Calculated properties

Task: estimate the r2SCAN with HSE06 band edges result for the point defect Zr_Y in Y2Mo3O12 (yttrium molybdate) (P-42_1m) (remark: further charges may be stable).
Answer: ZPL for capture of a valence-band hole (initial charge state 0) 3.78 eV, structural relaxation energy after a defect of charge 0 captures a hole 1.03 eV, average phonon energy ⟨ħω⟩ for hole trapping at a defect of charge 0 86 meV, lower bound on the Huang–Rhys factor S for hole capture in charge state 0 11.9, ΔEb (classical, nonradiative hole capture, q = 0) 1.85 eV and free-to-bound emission peak (radiative hole capture, initial q = 0) 2.75 eV

Q: What does MVS give for BaCuF4 (P4/mbm)?
A: The magnetic moment is 0.17 μ_B/atom.